Within r²SCAN+rVV10, monoclinic Li2ZrS3 (#12) is found to have a unit cell volume (24 atoms) of 426.7 Å³ and a volume per atom of 17.78 Å³. Within r²SCAN+rVV10, lizardite (Mg3Si2O5(OH)4) (#157) is found to have a conventional cell volume of 175.7 Å³, a number of formula units Z of 1 and a volume per atom of 9.760 Å³. ThCo (Cmcm) was studied in r2SCAN meta-GGA, where its unit cell volume (8 atoms) equals 163.3 Å³. monoclinic Ga4PAs3 (#8) was studied in PBE+D3(BJ), where its cell volume equals 354.7 Å³ and its number of formula units Z equals 2.